DFT results

* TiC (titanium carbide) in P63/mmc: RPBE unit cell volume 49.50 Å³, number of formula units Z 2, volume per atom 12.37 Å³